rock salt KBr | diffusion Monte Carlo on cohesion (with LDA's fixed nodes, against r²SCAN+rVV10) | cohesive energy correction ΔE$_{coh}$ from diffusion quantum Monte Carlo: 0.01 eV/atom